First-principles data

Calculations on Ir₂CoW (space group Cmcm) with r²SCAN yield a magnetic moment per atom of 0.00 μ_B/atom.

With r²SCAN, we obtain for KCdMn2O8 (space group R-3) a largest local moment of 0.43 μ_B, a volume magnetization μ0M of 0.07 T, an absolute spin polarisation at the Fermi level of 100 % and a lowest energy among non-FM spin configurations, referenced to FM of 8 meV per magnetic atom.

With HSE06@PBE, we obtain for cubic Li₂S a computed electronic band gap of 4.30 eV.

Calculations on Na₃LaMn₃O₁₅As₃ (space group P6₃/m) with r²SCAN+U yield a largest linear strain after removal of all sodium of 4.2 %.

With HSE06@PBE, we obtain for ordered In₀.₁₂₅Al₀.₈₇₅N (space group P3m1) (keeping the GaAl₇N₈ lattice) a computed lowest direct bandgap of 2.732 eV.

With r²SCAN, we obtain for Mg₂₆AgO₂₇ (space group I4/mmm) (remark: the magnetic order is undecided) a largest local moment of 0.46 μ_B and a volume magnetization μ0M of 0.02 T.

With r²SCAN+rVV10, for the best-conducting or the mean polarisation, we obtain for TlTh2Te6 (space group Immm) a ħω at interband Im ε = 1 (best-conducting or mean polarization) of 1.01 eV.

Calculations on the (110) surface of B2 CoFe (space group Pm-3m) (7.9 Å film) with GGA-PBEsol yield an average nearest-neighbour interatomic distance of 2.390 Å, a film thickness measured between the outermost atomic centers of 6.022 Å and a min. internuclear distance of 2.345 Å.

With r²SCAN, we obtain for NiIn₂ (space group I4/mcm) (remark: without LO-TO splitting) an ω_max(Γ) of 201 1/cm.

Calculations on TiAlO₃ (space group R32) with GGA-PBE yield a ρ_calc of 4.21 g/cm3, a decomposition energy (negative if stable) of 94 meV/atom, an E_coh of 6.45 eV/atom and a density of states at the Fermi level of 0.24 per eV per atom.

With r²SCAN+rVV10, we obtain for CdSrSiS₄ (space group Ama2) an enthalpy of formation of -1.33 eV/atom.

Calculations on LiBe2GaS4 (space group Pc) with GGA-PBE yield a ρ_calc of 2.71 g/cm3 and an E_coh of 4.02 eV/atom.